With r²SCAN with HSE06 band edges, we obtain for Mg-site Er (ErMg) in F5 Ga1 Mg1 (C222$_1$, #20) (Δμ at the growth limit of lowest defect ΔH$_f$) a formation energy with Fermi level in mid gap of -0.34 eV. Calculations on interstitial H in W2O3(PO4)2 (Pnma) (in the growth that favours it most) with r²SCAN with HSE06 band edges (remark: further charges may be stable) yield a formation energy with Fermi level in mid gap of -0.84 eV. With r²SCAN+rVV10 with HSE06 band edges, we obtain for In-site Sn (SnIn) in Cu1 In1 Mg1 Te3 (Cm, #8) (Δμ at the growth limit of lowest defect ΔH$_f$) a formation energy with Fermi level in mid gap of 0.67 eV. With r²SCAN with HSE06 band edges, we obtain for O vacancy in GaAl7O12 (R-3) (site 18f at 0.0 0.16 0.25, in the growth that favours it most) (remark: further charges may be stable) a formation energy with Fermi level in mid gap of 3.41 eV. With r²SCAN with HSE06 band edges, we obtain for an Al antisite on the In site (AlIn) in Al1 In1 N2 (Pna2$_1$, #33) (μ$_i$ fixed by the host's decomposition phases) a formation energy with Fermi level in mid gap of 0.40 eV. With r²SCAN with HSE06 band edges, we obtain for S-site F (FS) in Al$_2$S$_3$ (aluminum sulfide) (I4$_1$/amd, #141) (16h site at (0, 0.01, 0.08), under the most favorable growth conditions for the defect) a formation energy with Fermi level in mid gap of 0.34 eV. With r²SCAN with HSE06 band edges, we obtain for a vanadium antisite on the Zn site in brannerite-type zinc metavanadate (Δμ at the growth limit of lowest defect ΔH$_f$) a formation energy with Fermi level in mid gap of -0.17 eV. Calculations on Se-site F (FSe) in Cu2 Se3 Si1 (Cc, #9) (Wyck. 4a, frac. coords. 0.38 0.42 0.12, most defect-favoring growth limit) with r²SCAN with HSE06 band edges yield a formation energy with Fermi level in mid gap of 1.74 eV. With r²SCAN with HSE06 band edges, we obtain for Sm on Cd's site in Mg2CdS3 (Fdd2) (in the growth that favours it most) (remark: further charges may be stable) a formation energy with Fermi level in mid gap of 0.64 eV. Calculations on a Se antisite on the S site (SeS) in S1 Se1 Zn2 (P-4m2, #115) (Δμ at the growth limit of lowest defect ΔH$_f$) with r²SCAN with HSE06 band edges yield a formation energy with Fermi level in mid gap of 0.02 eV. With r²SCAN with HSE06 band edges, we obtain for a native O interstitial ($\mathrm{O_{i}}$) in cuspidine-type Pr$_4$Ga$_2$O$_9$ (Δμ at the growth limit of lowest defect ΔH$_f$) a formation energy with Fermi level in mid gap of 0.73 eV. With r²SCAN+rVV10 with HSE06 band edges, we obtain for Cu-site Cr (CrCu) in Cu1 Se3 Th1 Tl1 (Cmcm, #63) (Δμ at the growth limit of lowest defect ΔH$_f$) a formation energy with Fermi level in mid gap of 0.99 eV.